crystal & symmetry & case & functional & remark & top optical phonon [cm⁻¹] \\
\hline
triclinic C28H24N2O4S4 & P-1 & - & PET-MAD-S 1.6+D3(BJ) (machine-learned potential) & without LO-TO splitting & 3214 \\
trigonal BaZnO2 & P3121 & - & HSE06 hybrid DFT & without LO-TO splitting & 628 \\
monoclinic Cu2CdSiSe3S & Cm & - & r2SCAN meta-GGA & without LO-TO splitting & 461 \\
Ca2Y3Si3O13 & P63/m & - & r2SCAN meta-GGA & has imaginary modes; without LO-TO splitting & 1017 \\
wurtzite-stannite Cu2ZnSiS4 & - & - & r2SCANh & without LO-TO splitting & 528 \\
Au2Pb & Fd-3m & - & r2SCAN meta-GGA & without LO-TO splitting & 174 \\
hexagonal Nb4Pd3 & P6/mmm & - & DFT (PBEsol) & without LO-TO splitting & 327 \\
Hf4ZrN4 & I4/m & - & DFT (PBEsol) & without LO-TO splitting & 554 \\
hexagonal KAgF2 & P63/mmc & +3% isotropic strain within the (11-20) plane & DFT (PBEsol) & without LO-TO splitting & 330 \\
Ga4B2As3Sb3 & P3m1 & +0.5% biaxial strain in the (0001) plane & N12 & without LO-TO splitting & 631 \\
orthorhombic Ca2BiCrO6 & Cmc21 & - & r2SCAN+U & without LO-TO splitting & 849 \\
orthorhombic Tl3VO4 & Imm2 & - & DFT (PBEsol) & without LO-TO splitting & 819 \\
Ag2ZnSiTe4 & I-4 & - & r2SCAN+rVV10 & without LO-TO splitting & 338 \\
rhombohedral KLaTe2 & R-3m & - & r2SCAN meta-GGA & without LO-TO splitting & 147 \\
Ta2PtAl3 & R-3m & - & MACE-MPA-0 (machine-learned potential) & without LO-TO splitting & 451 \\
rhombohedral In3O3(PO4) & R3m & - & r2SCAN meta-GGA & without LO-TO splitting & 1043 \\